Within LDA, wurtzite InP is found to have a conventional cell volume (4 atoms) of 99.55 Å³.
FeCo2Ni [P4/mmm] was studied in PET-OMat-S (machine-learned potential), where its conventional cell volume equals 44.04 Å³ and its number of formula units Z equals 1.
2H-LiNbS₂ was studied in HSE06, where its conventional cell volume (8 atoms) equals 124.5 Å³.
PbSi4C3Ge2 [P3m1] was studied in PBEsol, where its conventional cell volume (Z = 1) equals 148.2 Å³.